Computed values

La3Ni7Ru2 (R-3m)
functional: r²SCAN
Young's modulus: 118 GPa
Poisson ratio: 0.35
density: 9.15 g/cm³
hydrostatic bulk modulus: 131 GPa
bulk over shear modulus: 2.99